Computed values

Within r2SCAN+rVV10, an orthorhombic SrSnO3(010)/monoclinic Li3TaO4(001) stack is found to have an interface separation energy of 2.51 J/m^2, a shortest interatomic distance across the interface of 2.02 Å and an interface dipole potential step ΔV of -0.131 eV.
a B1 ErAs(100)/hexagonal Ru(0001) stack was studied in r2SCAN+rVV10, where its interface separation energy equals 2.66 J/m^2, its shortest interatomic distance across the interface equals 2.51 Å and its work function difference (ErAs minus Ru) equals -1.06 eV.
P-4m2 InGaAs2(100) [zincblende (110)] on Fm-3m PbTe(100) was studied in r2SCAN+rVV10, where its interface separation energy equals 0.419 J/m^2, its shortest interatomic distance across the interface equals 2.93 Å and its interface dipole potential step ΔV equals 0.285 eV.
Within r2SCAN+rVV10, a hexagonal Hf(0001)/rhombohedral Al2O3(0001) stack (remark: this method failed a lab check: work of separation) is found to have an interface separation energy of 1.73 J/m^2.
Within r2SCAN+rVV10, an orthorhombic BaPd(010)/tetragonal InGaSb2(001) [zincblende (100)] stack (remark: this method failed a lab check: work of separation) is found to have an interface separation energy of 1.35 J/m^2.
Within r2SCAN+rVV10, Cmcm FeAl6(111) on Pm-3m LaPb3(100) is found to have an interface separation energy of 1.81 J/m^2, a shortest interatomic distance across the interface of 2.75 Å and a work function difference (FeAl6 minus LaPb3) of 0.98 eV.
Pm-3m FeCo(110) on Pnma CaZrO3(100), fit 2 was studied in r2SCAN+rVV10 (remark: this method failed a lab check: work of separation), where its interface separation energy equals 1.62 J/m^2.
Within r2SCAN+rVV10, a film of Pd(111) on Sr-terminated orthorhombic perovskite-structured SrHfO3(010) (remark: this method failed a lab check: a work of adhesion's change between two substrates) is found to have a work of interfacial separation per unit area of 1.16 J/m^2, a metal–substrate work of adhesion Wa (not exceeding 2σ_metal) of 1.16 J/m^2 and a wetting angle of 113 °.